Simulation summary

Calculations on Y2Mn2Co15 (#166) with r²SCAN yield a magnetic moment per formula unit of 31.49 μB.

With r²SCAN, we obtain for orthorhombic terbium cobaltite (remark: other calculations of this phase find no net moment) a total magnetic moment per formula unit of 6.34 μB.

With r²SCAN, we obtain for K2NaRhH6 (#225) a net magnetic moment of 0.00 μB per formula unit.

Calculations on LiCu2Al (#225) with r²SCAN yield a magnetic moment of 0.00 μB per formula unit.

Calculations on inverse Heusler Mn2FeGa (#216) with r²SCAN (remark: another spin order may be lower) yield a magnetic moment per formula unit of 7.01 μB.

Calculations on CsBrO4 (I41/amd) with r²SCAN+rVV10 yield a magnetic moment per formula unit of 0.00 μB.

With HSE06, we obtain for Ag2HgGeTe4 (I-4) a magnetic moment of 0.00 μB/formula unit.

With r²SCAN, we obtain for Zr5Cr (C2/m) a magnetic moment of 0.00 μB/formula unit.